Calculated properties

At the SG4 level, Y₈P₄TeSe₃ (space group Imm2, orthorhombic) shows a conventional cell volume of 744.4 Å³, a number of formula units Z of 2 and a volume per atom of 23.26 Å³.
At the SevenNet-0 (machine-learned potential) level, BiSc2SbSe2Te4 (space group Pm) shows a conventional cell volume (10 atoms) of 335.6 Å³.
According to r²SCAN, ZrHfSi₂O₈ (space group I4̄, tetragonal) has a conventional cell volume of 234.8 Å³ and a number of formula units Z of 2.
According to PET-OMat-S (machine-learned potential), Sn₂Pb₂MgS₅ (space group R3m, rhombohedral) has a conventional cell volume (hexagonal axes, 30 atoms) of 729.7 Å³.
According to GGA-PBEsol, SrCaB4C4 (space group I422) has a conventional cell volume of 220.9 Å³, a number of atoms in the cell of 20 and a volume per atom of 11.05 Å³.
According to r²SCAN, Ti₂BC (space group Cmcm, orthorhombic) has a conventional cell volume (16 atoms) of 168.3 Å³.
At the HSE level, Sn₄CuAuPd₄ (space group Pm, monoclinic) shows a conventional cell volume (10 atoms) of 189.0 Å³.
According to r²SCAN, Ge₅Si₄C₃ (space group Pm, monoclinic) has a conventional cell volume of 195.9 Å³ and a number of formula units Z of 1.
At the LDA level, TaBS (space group R3̄m, rhombohedral) shows a conventional cell volume (hexagonal axes) of 242.1 Å³, a number of formula units Z of 6 and a volume per atom of 13.45 Å³.
At the LDA level, InScNi₂ (space group Fm3̄m, cubic) shows a conventional cell volume (Z = 4) of 227.3 Å³.
According to optB88-vdW, CuRuNb (space group I4mm, tetragonal) has a conventional cell volume of 89.32 Å³ and a number of atoms in the cell of 6.
At the r²SCAN level, ZnAlPS (space group R3m) shows a conventional cell volume (hexagonal axes) of 481.2 Å³ and a number of formula units Z of 6.